PtMo2Se2Te4 [P-6m2], +1% biaxial strain in the (0001) plane | r²SCAN+rVV10 | D(E) averaged from about 0.2 eV below to about 0.2 eV above EF 0.353 states/eV per atom | E(ε) − E(0) 1.831 meV per atom | mean in-plane normal stress in the tension-positive convention 1.247 GPa
Nb5Mo4Co [P4/mmm, tetragonal], (110) surface, 9.0 Å thick film | r2SCAN | D(E) averaged from about 0.2 eV below to about 0.2 eV above EF 0.775 states/eV per atom | near-EF spin polarization -0.58 % | maximum site-projected spin moment 1.699 Bohr magnetons
SnPb5Si2 [I-4, tetragonal] | HSE06 | D(E) averaged from about 0.2 eV below to about 0.2 eV above EF 0.114 states/eV per atom
SrMg2Cd6 [Immm, orthorhombic] | HSE03 (remark: doubtful) | D(E) averaged from about 0.2 eV below to about 0.2 eV above EF 0.290 states/eV per atom
Au5Zn [P-62m], -1.5% uniaxial strain along [0001] | TPSS | D(E) averaged from about 0.2 eV below to about 0.2 eV above EF 0.273 states/eV per atom
LaCuAg3Si2 [Amm2] | N12 | D(E) averaged from about 0.2 eV below to about 0.2 eV above EF 0.344 states/eV per atom
BaMnAs [P4/nmm], on the lattice of BaMnP | PBEsol | D(E) averaged from about 0.2 eV below to about 0.2 eV above EF 0.631 states/eV per atom | near-EF spin polarization -21.60 % | maximum site-projected spin moment 1.875 Bohr magnetons
TaIr5 [Cmmm, orthorhombic], (010) surface, 17.4 Å thick film | HSE06 | D(E) averaged from about 0.2 eV below to about 0.2 eV above EF 0.606 states/eV per atom